- BeThF$_{6}$ (I$\bar{4}$): PBE0 total magnetic moment per formula unit 0.00 μB
- CoPt$_{2}$Ni$_{9}$ (P4/mmm): DFT-r2SCAN total magnetic moment per formula unit 9.49 μB
- US₂Cl₂ (#12): r2SCAN+rVV10 total magnetic moment per formula unit 0.00 μB
- filled skutterudite CeFe4P12 (Im-3): DFT-PBE total magnetic moment per formula unit 0.00 μB
- BaCa$_{2}$ (Fd$\bar{3}$m): DFT-r2SCAN total magnetic moment per formula unit 0.00 μB
- MnNiSn (P63/mmc): DFT-PBEsol (remark: another spin order may be lower) total magnetic moment per formula unit 3.23 μB
- Zr3N4 (P21/m): DFT-r2SCAN total magnetic moment per formula unit 0.00 μB
- GaGeSbO$_{6}$ (P4$_{2}$nm): r2SCAN+U total magnetic moment per formula unit 0.00 μB
- AgZnGaS$_{3}$ (Cm): r2SCAN+rVV10 total magnetic moment per formula unit 0.00 μB
- CuMg2Se6 (P21/c): r2SCAN+rVV10 total magnetic moment per formula unit 0.00 μB
- Pb$_{4}$Sb$_{3}$ (R$\bar{3}$m): r2SCAN+rVV10 total magnetic moment per formula unit 0.00 μB
- Ti$_{7}$Fe$_{4}$Co$_{2}$ (C2/m): DFT-PBEsol (remark: another spin order may be lower) total magnetic moment per formula unit 3.36 μB
- Pb2CdBr6 (P-3): optB86b-vdW total magnetic moment per formula unit 0.00 μB
- WFeRu$_{6}$ (P4/mmm): DFT-HSE06 (remark: not the ground state) total magnetic moment per formula unit 0.32 μB
- Cu11V6O26 (P-1): r2SCAN+U+rVV10 (remark: the magnetic order is undecided) total magnetic moment per formula unit 1.00 μB
- ScRhSi$_{2}$ (Pnma): DFT-r2SCAN total magnetic moment per formula unit 0.00 μB
- Nd$_{2}$PdPb (Pnma): DFT-r2SCAN (remark: 4f moments left out; the magnetic order is undecided) total magnetic moment per formula unit 0.00 μB
- Hf$_{2}$MnCoIr$_{2}$Al$_{2}$ (P$\bar{4}$m2): DFT-r2SCAN total magnetic moment per formula unit 1.99 μB
- Cu2CoSn (Fm-3m): DFT-PBEsol (remark: not the ground state) total magnetic moment per formula unit 0.89 μB
- Ba$_{2}$LaAg$_{5}$S$_{6}$ (C2/m): DFT-r2SCAN total magnetic moment per formula unit 0.00 μB
- Hg(CNO)2 (R-3m): r2SCAN+rVV10 total magnetic moment per formula unit 0.00 μB
- Na$_{2}$CoAlO$_{4}$ (P2/c): DFT-r2SCAN total magnetic moment per formula unit 0.00 μB
- ZrIrZn (Cmcm): DFT-r2SCAN total magnetic moment per formula unit 0.00 μB
- ABW-type LiZnAsO$_{4}$·H$_{2}$O: DFT-r2SCAN total magnetic moment per formula unit 0.00 μB
- Ni$_{3}$Pt$_{2}$Cu (C2/m): DFT-r2SCAN total magnetic moment per formula unit 3.03 μB
- L12 CrPt$_{3}$ (Pm$\bar{3}$m): BEEF-vdW total magnetic moment per formula unit 2.79 μB
- Mg$_{2}$ZnTe$_{3}$O$_{12}$ (C2/m): DFT-HSE06 total magnetic moment per formula unit 0.00 μB
- BaCu(CO$_{3}$)$_{2}$ (P$\bar{1}$): r2SCAN+U total magnetic moment per formula unit 0.00 μB
- L12 UAl$_{3}$: BLYP (remark: in its own antiferromagnetic order) total magnetic moment per formula unit 0.00 μB
- AlBr3 (C2/m): DFT-r2SCAN total magnetic moment per formula unit 0.00 μB
- SrAg$_{4}$Sb$_{2}$ (R$\bar{3}$m): rev-vdW-DF2 total magnetic moment per formula unit 0.00 μB
- Au$_{2}$InAl$_{2}$Sn (Cmc2$_{1}$): DFT-r2SCAN total magnetic moment per formula unit 0.00 μB